Computed values

MoSr2O5 (space group C2/m) | r2SCAN | ν of the strongest IR band 784 cm⁻¹ | infrared intensity IIR of the strongest IR-active phonon 892 km/mol | total infrared absorption intensity 4518 km/mol | frequency of the highest polar LO mode 933 cm⁻¹